Computed values

Ga8Ge2O15 (C2/m, monoclinic) by DFT (r2SCAN) => cell volume V 1084 Å³, number of formula units Z 4
AsGa3N2 (I-4m2, tetragonal) by hybrid DFT (HSE06) => cell volume V 174.8 Å³, number of formula units Z 2